Computed values

At the DFT (r2SCAN) level, orthorhombic Ba2Ag5Al3 [Ibam] shows a resistivity times mean free path along worst axis of 32.6 ×10⁻¹⁶ Ω m².
At the DFT (r2SCAN) level, tetragonal Ca2Cu3ZnGe4 [P-4m2] shows an absorption of a small sphere in water (400 to 700 nm) of 20 μm²/μm³ and an absorption of a small sphere in water (700 to 1350 nm) of 7.2 μm²/μm³.